{"formula": "rhombohedral PbSnTe2", "sg": "No. 160", "xc": "r²SCAN", "unit cell volume (hexagonal axes, Z = 3) [Å³]": 424.6}